Simulation summary

rMS-RPBEl predicts that Y2AsBi in P4/nmm has a unit cell volume (Z = 2) of 258.1 Å³. r2SCANh gives NaTaN2 in R-3m a volume of the unit cell (hexagonal axes) of 142.1 Å³ and a number of formula units Z of 3. revPBE0 predicts that Rb2NaInF6 in I4/m (remark: doubtful) has a unit cell volume of 351.4 Å³ and a number of atoms in the cell of 20. mBEEF predicts that Mg8In in I4/mmm has a unit cell volume of 402.3 Å³ and a number of formula units Z of 2. HSE06 gives ScCdSbTe in P3m1 a unit cell volume of 120.0 Å³ and a number of atoms in the cell of 4. r2SCAN predicts that Nb2WTiO8 in Cmmm has a unit-cell volume of 271.8 Å³ and a number of formula units Z of 2. r2SCAN predicts that LaIr2GeSi in I4mm has a unit cell volume (10 atoms) of 181.7 Å³. PBEsol gives RuPt in P4/mmm a unit-cell volume of 28.24 Å³, a number of formula units Z of 1 and a volume per atom of 14.12 Å³. r2SCAN predicts that NbMo11 in Immm has a conventional cell volume (Z = 2) of 380.5 Å³. PBEsol gives LaOF (lanthanum oxyfluoride) in Fddd a unit-cell volume of 749.8 Å³ and a number of atoms in the cell of 48. r2SCAN gives Zn5Ga12O2N14 in Imm2 a unit-cell volume (66 atoms) of 866.6 Å³. TM gives Ga2AlP2Sb in I-4m2 a unit-cell volume of 270.6 Å³, a number of formula units Z of 2 and a volume per atom of 22.55 Å³. r2SCAN predicts that ScCo4Cu in F-43m has a unit-cell volume of 304.3 Å³ and a number of formula units Z of 4. PET-OMat-S (machine-learned potential) gives Pb2Hf2N3F3 in Pmmm a cell volume V (10 atoms) of 151.0 Å³ and a volume per atom of 15.10 Å³. r2SCAN gives Hf5Sn2 in P-3m1 a cell volume (21 atoms) of 451.7 Å³. PBEsol predicts that fcc indium has a cell volume V of 101.7 Å³ and a number of atoms in the cell of 4. BEEF-vdW predicts that Cs (cesium) in Fm-3m has a cell volume V (4 atoms) of 492.1 Å³. HSEsol predicts that Ba16Hf3Ti12SiO48 in I4mm has a unit cell volume of 2027 Å³ and a number of formula units Z of 2. PET-OMat-S (machine-learned potential) predicts that B20 cobalt monosilicide in P213 has a cell volume of 86.87 Å³ and a number of formula units Z of 4. MACE-MPA-0 (machine-learned potential) predicts that Ni2Al3In in Pn-3m has a conventional cell volume of 197.7 Å³, a number of formula units Z of 2 and a volume per atom of 16.48 Å³. vdW-DF-cx predicts that BaCuO2 (barium cuprate) in Cmmm has a conventional cell volume of 240.0 Å³, a number of formula units Z of 4 and a volume per atom of 15.00 Å³. r2SCAN+rVV10 gives Ca2PbTe3 in I4/mmm a volume of the unit cell (Z = 2) of 394.6 Å³. r2SCANh+SOC predicts that In4P2AsSb in P3m1 has a conventional cell volume of 227.3 Å³ and a number of formula units Z of 1. rev-vdW-DF2 gives AlB2As3 in Cmcm a unit-cell volume of 486.4 Å³, a number of formula units Z of 4 and a volume per atom of 20.27 Å³. r2SCAN+D3(BJ) gives WVS4 in Cmm2 a cell volume V of 211.4 Å³, a number of atoms in the cell of 12 and a volume per atom of 17.61 Å³. r2SCAN gives MnFeCo3Ni2Pd in P-1 a unit cell volume (8 atoms) of 95.23 Å³. LDA predicts that Sn2S3Se in P-1 has a unit-cell volume (12 atoms) of 267.7 Å³. r2SCAN predicts that Cd3Hg2STe4 in R3m has a unit cell volume (hexagonal axes, 30 atoms) of 998.4 Å³ and a volume per atom of 33.28 Å³. r2SCAN gives Rh3Te8 in R-3 a cell volume V (hexagonal axes) of 826.0 Å³ and a number of atoms in the cell of 33. vdW-DF3-opt1 predicts that YSeF (yttrium fluoroselenide) in P-6m2 has a volume of the conventional unit cell (3 atoms) of 53.59 Å³. PBEsol gives Pt3Rh3Al2 in Pmmm a cell volume (Z = 1) of 112.1 Å³. r2SCAN predicts that BeSiP2 in I-42d has a unit cell volume of 267.2 Å³ and a number of formula units Z of 4.